r2SCAN with HSE06 band edges run on Sc3RuC4 deposited on diamond(111) (remark: this method failed its lab check) finished: n-type Schottky barrier = 4.31 eV, p-type Schottky barrier = 0.99 eV
DFT (r2SCAN) run on HfSi deposited on Si(100), with interfacial Au finished: interfacial energy γ = 1.58 J/m^2
DFT (r2SCAN) run on Sc4Ru3Ag [R-3m] finished: Sc 3d contribution to N(E_F) in states per eV per Sc atom = 0.34, Ru 4d contribution to N(E_F) in states per eV per Ru atom = 0.29, Ag 4d contribution to N(E_F) in states per eV per Ag atom = 0.050
DFT (r2SCAN) run on BaAg2As2 [I4/mmm] finished: enthalpy of formation = -0.6 eV/atom
DFT (r2SCAN) run on HfO2/crystalline AlMo interface, interfacial oxygen 4.5 nm⁻² (remark: a learned potential made the glass) finished: work function of the metal surface exposed by separating the interface = 4.676 eV, unrelaxed work of adhesion = 2.929 J/m^2
DFT (r2SCAN) run on V6CoGe [Pm-3] finished: Ge 4p PDOS per atom integrated over occupied states = 3.2, centre of gravity of the occupied Ge 4p states with respect to the Fermi energy = -4.01 eV
r2SCAN+rVV10 with HSE06 band edges run on Nb4AlC3(0001) [P6_3/mmc] on a Bi2Se3O10(110) [C2/c] substrate, coincidence cell 2 (remark: this method failed a lab check: a barrier's change between two metals on one substrate) finished: n-type Schottky barrier = 1.46 eV, p-type Schottky barrier = 3.23 eV
r2SCAN+U+rVV10 run on Rb2VIBr5 [Imm2] finished: absolute local spin moment on V including SOC = 1.12 Bohr magnetons, total spin magnetization with SOC = 1.01 μB per formula unit
DFT (r2SCAN) run on La3TiO4Cl5 [Pnma] finished: enthalpy of formation = -3.2 eV/atom
r2SCAN+rVV10 run on C6H16F2N2O6SU [P-1] finished: enthalpy of formation = -1.0 eV/atom
DFT (r2SCAN) run on Ta2ZrTiSi4 [Pm], on the lattice of Hf2ZrTiSi4 finished: density of electronic states g(E) within roughly 0.2 eV on either side of the Fermi level = 0.489 states/eV per atom
DFT (r2SCAN) run on B2 RuGa [Pm-3m] finished: Δ_SC = 0.17 meV, London magnetic penetration depth = 32 nm, coherence length = 470 nm, renormalized Sommerfeld coefficient γ_0(1 + λ_ep) = 6.2 mJ/(K² mol of formula units), total density of states at E_F (spin up + spin down) = 0.88 per eV per atom, intraband plasma frequency Ω_p = 7.6 eV